Q: What does r²SCAN give for SrOs2F11 (space group I4/mcm)?
A: The saturation magnetic polarisation Js is 0.27 T.

Task: estimate the r²SCAN result for ordered Ga₀.₇₅Al₀.₂₅P (space group No. 121) (remark: signs depend on the cell's orientation).
Answer: optical-phonon contribution to the Pockels tensor element r63 -0.49 pm/V and optical-phonon contribution to the Pockels tensor element r41 -0.50 pm/V

Task: estimate the r²SCAN result for Y₃Co₇Ga₂ (space group No. 166).
Answer: bulk elastic modulus 119 GPa

Q: What does r²SCAN give for ScHf₄TaGe₄ (space group No. 83)?
A: The abs(m_spin) on Sc (SOC) is 0.12 Bohr magnetons and the total spin moment (SOC included) is 0.56 μB per formula unit.

Task: estimate the HSE result for MgTa2O6 (space group P42/mnm) (+1.5% uniaxial strain along [110]).
Answer: cell length a 4.760 Å, c-axis lattice parameter 9.145 Å, ρ 7.729 g/cm^3, mean nearest-neighbour distance 1.987 Å, min. Ta–1NN distance 1.962 Å and maximum first-shell bond length around tantalum 2.010 Å
When unstrained MgTa2O6 (trirutile, P42/mnm) is measured, a = 4.713, c = 9.187 Å.

Task: estimate the HSE result for Ru_Co in cobalt distannide (CoSn₂) (space group No. 140) (1 in every 8 substituted).
Answer: energy of substitution -1.3 eV

Q: What does GGA-PBEsol give for Al₃In₂P₄Sb (space group No. 1)?
A: The volume is 24 Å^3/atom.

Q: What does r²SCAN give for LiBaB₃S₆ (space group No. 9)?
A: The C44 is 6.6 GPa, the C55 is 5.9 GPa, the C66 is 17.6 GPa, the C15 is 6.6 GPa, the C25 is 0.5 GPa and the C35 is -0.1 GPa.

Task: estimate the GGA-PBEsol result for In₃Ga₃Al₄P₆Bi₄ (space group No. 8).
Answer: volume 26 Å^3/atom

Q: What does r²SCAN give for Sc₃Ni₇Si₄ (space group No. 12)?
A: The formation energy from the elements is -0.7 eV per atom.

Task: estimate the r2SCAN with HSE06 band edges result for V_Cu in CuPt₂S₄ (space group No. 10) (at the allowed chemical potentials that minimize its formation energy).
Answer: defect formation energy ΔHD,q (q = 0, EF = EV) 1.24 eV and defect formation energy ΔHD,q (q = -1, EF = EV) 1.28 eV

Task: estimate the r²SCAN result for V₇Fe₆ (space group No. 166).
Answer: G 96.2 GPa, E-modulus 245 GPa, Poisson's ratio σ 0.28, ρ 7.17 g/cm^3, modulus of hydrostatic compression 181 GPa and elastic anisotropy (universal index) 0.29

Task: estimate the HSE result for zavaritskite (bismuth oxyfluoride).
Answer: theoretical band-gap energy 3.8 eV
Experimentally, it has a band gap of 3.64 eV.

Q: What does HSE06 with spin–orbit coupling give for holes in GeSbS (space group No. 52)?
A: The thermopower S with 1e+18 carriers/cm³ at 300 K is 605 μV K⁻¹, the thermopower S with 1e+19 carriers/cm³ at 300 K is 409 μV K⁻¹, the thermopower S with 1e+20 carriers/cm³ at 300 K is 232 μV K⁻¹ and the thermopower S with 1e+21 carriers/cm³ at 300 K is 97 μV K⁻¹.

Task: estimate the GGA-PBEsol result for Ca₂MgCrO₆ (space group No. 87).
Answer: minimum optical phonon frequency ω_min at the Γ point (imaginary modes negative) -83.95 1/cm

Task: estimate the HSE result for LaBN₂ (space group No. 167).
Answer: theoretical Eg^dir 3.08 eV

Task: estimate the HSE result for the (001) facet of Hf₃SiO₈ (space group No. 121) (terminated by 2 O, with HfSi beneath, from the bulk band edges).
Answer: surface ionisation energy 8.8 eV

Q: What does r2SCAN+rVV10 give for TbEr₃Br₆ (space group No. 10)?
A: The ρ is 5.61 g/cm^3 and the formation energy with respect to competing phases is 25 meV/atom.

Task: estimate the r2SCAN+rVV10 result for Pd(111) on HfO2(111) (baddeleyite structure) (remark: this method failed a lab check: a work of adhesion's change between two substrates).
Answer: interfacial cleavage energy 1.28 J/m², W_adh (upper limit 2 × metal surface energy) 1.28 J/m² and contact angle θ 109 degrees

Task: estimate the PET-OMat-S (machine-learned potential) result for DyZr₂N₃ (space group No. 164).
Answer: Voigt–Reuss–Hill shear modulus 139.3 GPa, E_VRH 340.9 GPa, elastic stiffness c11 377.8 GPa, elastic stiffness c12 107.7 GPa, elastic stiffness c13 126.3 GPa and elastic stiffness c33 376.4 GPa

Q: What does r²SCAN give for Sc₂PdS (space group No. 63)?
A: The bulk resistivity times mean free path along the axis where the product is largest is 52.2 ×10⁻¹⁶ Ω m².

Q: What does r²SCAN give for YAgCr₂O₈ (space group No. 82)?
A: The frequency of the highest phonon mode is 963 1/cm, the highest LO phonon frequency at Γ is 949 1/cm, the average phonon wavenumber is 382 1/cm, the first-moment Debye temperature is 734 K, the width of the widest forbidden frequency range between phonon bands is 370 1/cm and the vibrational zero-point energy is 71.1 meV/atom.

Q: What does r2SCAN with HSE06 band edges give for NiGa in contact with InAs(110) (remark: this method failed a lab check: a barrier's change between two contacts on one III–V crystal; this method failed a lab check: a barrier's change between two nitrides or other such compounds on Si or Ge)?
A: The ΦBn is -0.45 eV and the ΦBp is 0.69 eV.

Task: estimate the HSE06 with spin–orbit coupling result for conduction-band electrons in MgGeSe₂ (space group No. 164).
Answer: thermopower S with 1e+18 carriers/cm³ at 900 K -576 μV K⁻¹, thermopower S with 1e+19 carriers/cm³ at 900 K -388 μV K⁻¹, thermopower S with 1e+20 carriers/cm³ at 900 K -240 μV K⁻¹ and thermopower S with 1e+21 carriers/cm³ at 900 K -126 μV K⁻¹